HfMo2 [Fd-3m]
functional: LAK
volume of the unit cell (24 atoms): 445.9 Å³

Li5InN2Te [P4/mmm, no. 123]
functional: PET-OMat-S (machine-learned potential)
unit cell volume: 152.1 Å³
number of atoms in the cell: 9

Y2GeBr2 [P-3m1, no. 164]
functional: r²SCAN+rVV10
unit cell volume (5 atoms): 143.9 Å³

K3SbO4 [P2/c]
functional: GGA-PBEsol
unit cell volume (16 atoms): 259.1 Å³
volume per atom: 16.20 Å³

Mg2HgZn3S6 [P3m1, no. 156]
functional: GGA-PBEsol
cell volume V (12 atoms): 255.1 Å³

Hf3Co2IrSn3 [P-62m, no. 189]
functional: r²SCAN
unit-cell volume (9 atoms): 162.6 Å³

CsLi2VO4 [I-42m, no. 121]
functional: PET-MAD-S 1.6 (machine-learned potential)
volume of the unit cell (16 atoms): 234.4 Å³

Ba2InAuAs2 [P-6m2, no. 187]
functional: SevenNet-0 (machine-learned potential)
unit cell volume (Z = 1): 184.1 Å³

Ga2AsN [R3m, no. 160]
functional: MACE-MPA-0 (machine-learned potential)
unit cell volume (hexagonal axes, 12 atoms): 208.1 Å³

W3N5 [Cmcm]
functional: r²SCAN
unit cell volume (Z = 4): 386.2 Å³
volume per atom: 12.07 Å³

YGeTe3 [R-3, no. 148]
functional: r²SCAN
cell volume (hexagonal axes): 1059 Å³
number of formula units Z: 6

LaYN2 [P-1, no. 2]
functional: GGA-PBE
unit cell volume: 267.8 Å³
number of formula units Z: 4

BaFe2NbO6 [R3, no. 146]
functional: GGA-PBEsol
cell volume (hexagonal axes, Z = 3): 361.7 Å³
volume per atom: 12.06 Å³

TaPdHg2 [P4/mmm, no. 123]
functional: r²SCAN
unit cell volume: 74.12 Å³
number of formula units Z: 1

LaIr2Al3 [P6/mmm, no. 191]
functional: r²SCAN
volume of the conventional unit cell: 108.5 Å³
number of formula units Z: 1

Ta2Ga5Al [P21]
functional: r²SCAN
conventional cell volume: 248.8 Å³
number of formula units Z: 2

MnSnF6 [R-3, no. 148]
functional: r²SCAN
unit cell volume (hexagonal axes): 346.6 Å³
number of formula units Z: 3
volume per atom: 14.44 Å³

KRhSe2 [P-3m1, no. 164]
functional: r²SCAN
unit cell volume (4 atoms): 92.49 Å³
volume per atom: 23.12 Å³

Al2S3 [Imm2]
functional: r²SCAN
volume of the unit cell (Z = 2): 219.2 Å³

GeSiCSn [R3m, no. 160]
functional: GGA-PBEsol
volume of the unit cell (hexagonal axes): 221.3 Å³
number of formula units Z: 3

Zn2SO [P-4m2, no. 115]
functional: AM05
cell volume V (4 atoms): 61.14 Å³

NiAs-type FeSb [P63/mmc]
functional: r²SCAN
unit cell volume: 73.88 Å³
number of formula units Z: 2
volume per atom: 18.47 Å³

Na4Ce3PaSe8 [R-3m, no. 166]
functional: r²SCAN+rVV10
conventional cell volume (hexagonal axes): 1301 Å³
number of formula units Z: 3

Zr3PtC [Cmcm, no. 63]
functional: HSE
conventional cell volume (20 atoms): 350.8 Å³
volume per atom: 17.54 Å³

NdCoSi2 [Cmcm]
functional: r²SCAN
cell volume (Z = 4): 273.8 Å³

Sr(OH)I [Pnma]
functional: r²SCAN
volume of the unit cell: 357.6 Å³
number of formula units Z: 4

Ag2AsPN4 [I-4, no. 82]
functional: r²SCAN+D3(BJ)-ATM
volume of the unit cell (Z = 2): 188.5 Å³

LaHBr2 [R3m, no. 160]
functional: PET-MAD-S 1.6+D3(BJ) (machine-learned potential)
volume of the conventional unit cell (hexagonal axes, 12 atoms): 305.8 Å³
volume per atom: 25.48 Å³

Ga2AsI [Cm, no. 8]
functional: r²SCAN+D3(BJ)
conventional cell volume: 687.6 Å³
number of formula units Z: 6
volume per atom: 28.65 Å³

Ni4Cu5 [I4/mmm, no. 139]
functional: MEAM (force field)
unit cell volume (Z = 2): 205.1 Å³

NaMg2InCl6 [P21/m, no. 11]
functional: HSE06+D3
unit-cell volume (20 atoms): 444.2 Å³

Mg3Fe3As4 [P-43m, no. 215]
functional: GGA-PBEsol
remark: not the ground state
volume of the unit cell (Z = 1): 180.9 Å³